Simulation summary

## In4SbAs3 (P-43m)
PET-OMAD-S (machine-learned potential) results
conventional cell volume: 238.3 Å³
number of formula units Z: 1

## ordered CdS0.4Te0.6 (Imm2)
Stillinger-Weber (force field) results
conventional cell volume (20 atoms): 600.8 Å³

## Au2CuAlTe4 (C2)
PET-OMat-S (machine-learned potential) results
conventional cell volume: 468.9 Å³
number of atoms in the cell: 16

## zinc germanium phosphide (Aem2)
r2SCAN results
conventional cell volume (32 atoms): 638.6 Å³
volume per atom: 19.95 Å³